{"compound": "ordered LaAl₀.₅Ga₀.₅O₃", "space_group": "R3̄", "method": "DFT (LDA)", "remark": "doubtful: it includes the strain energy of another functional's geometry", "ΔH_mix relative to LaAlO₃ (R3̄c) and LaGaO₃ (R3̄c) [meV atom⁻¹]": 3.831}